compound & symmetry & functional & E(VB) − E(VB−1) [eV] \\
\hline
Tl$_2$S$_5$ (thallium sulfide) & #19 & r2SCAN+rVV10 & 0.00 \\